Calculated properties

HSE06 predicts that Co1 Cu6 Ge1 S8 (F-43m) has a theoretical gap of one spin of 1.84 eV.

r2SCAN gives La1 Pt2 Ti2 (I4/mmm) a bulk modulus of 127 GPa.

r2SCAN+U predicts that O5 Ti1 W1 (P4/n) (remark: without LO-TO splitting) has a highest zone-center phonon frequency of 1029 cm⁻¹.

r2SCAN predicts that Ir1 Np1 O6 Rb1 (Imma) has a net magnetic moment of 0.00 μB per atom.

r2SCAN gives Y2RhPtGa4 (Amm2) an interband ε2 (3 eV) of 12 and an interband ε2 (5 eV) of 10.

r2SCAN+rVV10 gives F12 Sb2 Sr1 (P-1) a mean Bader basin volume (Sr) of 16.5 Å³, a mean Bader basin volume (Sb) of 8.2 Å³ and a mean Bader basin volume (F) of 13.6 Å³.

r2SCAN+rVV10 predicts that Cu3TiTe3Se (R3m) has an interband ε2 (3 eV) of 7.7 and an interband ε2 (5 eV) of 6.6.

PBEsol predicts that Fe13Ga3 (Amm2) has a net magnetic moment of 1.75 μB per atom.